{"compound": "tetragonal Ti₂Ge", "space_group": "P4/nmm, No. 129", "method": "r2SCAN+SOC", "cell volume [Å³]": 97.43, "number of formula units Z": 2}
{"compound": "tetragonal CsRb₂MnO₄", "space_group": "I4̄, No. 82", "method": "DFT-HSE06", "cell volume [Å³]": 377.0, "number of atoms in the cell": 16}
{"compound": "LaAuInGa2", "space_group": "Imm2", "method": "PET-OMAD-S (machine-learned potential)", "cell volume [Å³]": 215.5, "number of formula units Z": 2}
{"compound": "tetragonal CrPd₂Au", "space_group": "P4/mmm, No. 123", "method": "PET-OMat-S (machine-learned potential)", "cell volume [Å³]": 62.38, "number of formula units Z": 1, "volume per atom [Å³]": 15.59}
{"compound": "orthorhombic CdGePAs", "space_group": "I2₁2₁2₁, No. 24", "method": "DFT-PBEsol", "cell volume (Z = 4) [Å³]": 376.7}
{"compound": "lanthanum orthoferrite (LaFeO₃)", "method": "DFT-r2SCAN", "cell volume [Å³]": 242.8, "number of formula units Z": 4}
{"compound": "trigonal Mg₂BeCd₃Se₆", "space_group": "P3m1, No. 156", "method": "PET-OMat-S (machine-learned potential)", "cell volume (12 atoms) [Å³]": 322.0, "volume per atom [Å³]": 26.83}
{"compound": "monoclinic Hf₃Sn₃S₂Se₁₀", "space_group": "Cm, No. 8", "method": "r2SCAN+D3(BJ)", "cell volume [Å³]": 918.2, "number of atoms in the cell": 36}
{"compound": "cubic YCd₃", "space_group": "Fm3̄m, No. 225", "method": "optB88-vdW", "cell volume (Z = 4) [Å³]": 375.1, "volume per atom [Å³]": 23.44}
{"compound": "orthorhombic Sc₂MgZrAs₄", "space_group": "Cmmm, No. 65", "method": "DFT-r2SCAN", "cell volume (16 atoms) [Å³]": 330.9, "volume per atom [Å³]": 20.68}
{"compound": "tetragonal Fe₃Pd₂", "space_group": "I4/mmm, No. 139", "method": "DFT-PBEsol", "cell volume [Å³]": 128.7, "number of formula units Z": 2, "volume per atom [Å³]": 12.87}
{"compound": "Ga6Al2NAs7", "space_group": "P3m1", "method": "DFT-PBEsol", "cell volume (16 atoms) [Å³]": 340.1}
{"compound": "tetragonal SrHfRh", "space_group": "P4/nmm, No. 129", "method": "DFT-r2SCAN", "cell volume [Å³]": 165.1, "number of atoms in the cell": 6, "volume per atom [Å³]": 27.51}
{"compound": "Sn5S2Se3", "space_group": "C2/m", "method": "SevenNet-l3i5 (machine-learned potential)", "cell volume (20 atoms) [Å³]": 532.1}
{"compound": "AuS2I", "space_group": "C2221", "method": "r2SCAN+D3(BJ)", "cell volume [Å³]": 460.2, "number of formula units Z": 4}
{"compound": "tetragonal CaAg₄P₂", "space_group": "P4₂/mnm, No. 136", "method": "PET-OMat-S (machine-learned potential)", "cell volume (Z = 2) [Å³]": 265.4}
{"compound": "hexagonal LaGdCd₆", "space_group": "P6̄m2, No. 187", "method": "DFT-r2SCAN", "cell volume (8 atoms) [Å³]": 198.6}
{"compound": "α-NaS", "space_group": "P-62m", "method": "DFT-r2SCAN", "cell volume (12 atoms) [Å³]": 264.3}
{"compound": "monoclinic MgCd₂Te₃", "space_group": "Cc, No. 9", "method": "DFT-r2SCAN", "cell volume [Å³]": 833.8, "number of atoms in the cell": 24}
{"compound": "Re2S3Te", "space_group": "P3m1", "method": "PBE+D3(BJ)", "cell volume [Å³]": 111.7, "number of atoms in the cell": 6}
{"compound": "orthorhombic CrTaSe₄", "space_group": "Pmn2₁, No. 31", "method": "rev-vdW-DF2", "cell volume [Å³]": 261.0, "number of formula units Z": 2}
{"compound": "LiScZn4Ge4", "space_group": "P4mm", "method": "DFT-PBEsol", "cell volume (10 atoms) [Å³]": 176.7, "volume per atom [Å³]": 17.67}
{"compound": "cubic Ba₂NiTaO₆", "space_group": "Fm3̄m, No. 225", "method": "DFT-r2SCAN", "cell volume [Å³]": 517.2, "number of atoms in the cell": 40}
{"compound": "tetragonal Zn₂HgSeTe₂", "space_group": "I4̄m2, No. 119", "method": "WC", "cell volume (Z = 2) [Å³]": 335.6}